Calculated properties

[r²SCAN] scandium monosilicide (ScSi) (Cmcm): unit cell volume (16 atoms) = 311.8 Å³
[r2SCAN+rVV10] InTeI (P3m1): volume of the unit cell = 118.9 Å³, number of formula units Z = 1, volume per atom = 39.62 Å³
[PBEsol] Rb2Na2Cd2TeSe3 (Pm): conventional cell volume = 307.9 Å³, number of formula units Z = 1, volume per atom = 30.79 Å³
[PBE+D3(BJ)] antimony(III) telluride (Sb₂Te₃) (Pnma): unit cell volume = 628.7 Å³, number of formula units Z = 4, volume per atom = 31.43 Å³
[LDA] MoIr (P4/mmm): unit cell volume (2 atoms) = 28.65 Å³
[r²SCAN] Sr₄ScO₅ (I4/m): volume of the unit cell = 365.4 Å³, number of atoms in the cell = 20
[LDA] SrH₂S₂ (P3̄m1): unit-cell volume (Z = 1) = 99.55 Å³
[r²SCAN] SbAlPAs (Pmm2): cell volume = 205.1 Å³, number of formula units Z = 2, volume per atom = 25.64 Å³
[r²SCAN] Mg2NbSb3 (Cmcm): unit-cell volume (Z = 4) = 591.0 Å³
[EAM (force field)] Co2PdNi6 (C2/m): unit cell volume (18 atoms) = 206.1 Å³, volume per atom = 11.45 Å³
[revPBE] tetragonal cerium dicarbide: cell volume V (6 atoms) = 91.56 Å³
[PBEsol] Sc₃AlB₂N₆ (Cm): unit cell volume = 251.9 Å³, number of formula units Z = 2
[PBE] NaCl-type lanthanum monosulfide: unit cell volume (Z = 4) = 206.0 Å³
[LDA] NpZn₃ (Pm3̄m) (remark: not the ground state): conventional cell volume (4 atoms) = 71.45 Å³
[PBEsol] ordered Ta₀.₅Nb₀.₅C (R3̄m): cell volume (hexagonal axes, 12 atoms) = 131.8 Å³
[r²SCAN] Fe3Al (Fm-3m): volume of the unit cell (Z = 4) = 193.1 Å³